According to DFT-r2SCAN, CaRuF6 [R-3] (remark: the magnetic order is undecided) has a total spin moment per formula unit of 2.0 μB.
According to DFT-r2SCAN, AlSi6P [R3m] has a total magnetic moment of 0.00 μB per formula unit.